DFT results

Compound	Space group	Case	Functional	Remark	top zone-centre optical mode [cm-1]
ordered Mg0.5Zn0.5Se	P3m1	-	PBEsol	without LO-TO splitting	292
WAg	Pm-3m	-	PBEsol	without LO-TO splitting	160
Hf2MoC3	P-3m1	-	PBEsol	without LO-TO splitting	638
BaSiN2	I-42d	+1.6% biaxial strain parallel to (110)	PET-OMat-S (machine-learned potential)	without LO-TO splitting	924